Simulation summary

r²SCAN+rVV10 run on amorphous Ge–Te–Se (18 at.% Ge, 72 at.% Te and 10 at.% Se) (remark: a learned potential made the glass) finished: mass per unit volume = 5.31 g/cm3
DFT (r2SCAN) run on La3HfPd12 (Im-3m) finished: theoretical density = 10.91 g/cm3, E_compound − E_competing phases = 8 meV per atom, E_coh = 5.04 eV per atom, total density of states (TDOS) at EF = 0.21 per eV per atom
DFT (PBEsol) run on LiMgAl6 (Fm-3m) finished: theoretical density = 2.39 g/cm3, E_compound − E_competing phases = 11 meV per atom, total density of states (TDOS) at EF = 0.38 per eV per atom
r²SCAN+rVV10 run on amorphous Zr50Hf28Nb22 oxide (remark: a learned potential made the glass) finished: density (d) = 6.374 g/cm3, elastic modulus = 122.338 GPa, average cation CN = 6.370, bond length averaged over all bonds = 2.096 Å, formation energy per atom (E_form) = -3.478 eV per atom
DFT (r2SCAN) run on PuWB4 (Pbam) finished: theoretical density = 12.2 g/cm3
r²SCAN+rVV10 run on amorphous Sb–Te (56 at.% Sb and 44 at.% Te) (remark: a learned potential made the glass) finished: mass per unit volume = 5.98 g/cm3
r²SCAN+rVV10 run on InZrSbO6 (P2) finished: theoretical density = 6.33 g/cm3, E_compound − E_competing phases = 44 meV per atom, E_coh = 5.59 eV per atom
r²SCAN+D3(BJ) run on ZnS2C2Te6F6 (R-3) finished: theoretical density = 4.477 g/cm3, average nearest-neighbour interatomic distance = 2.020 Å, a-axis lattice constant = 6.591 Å, cell length c = 30.56 Å, Te-site bond distance averaged over the first neighbor shell = 2.827 Å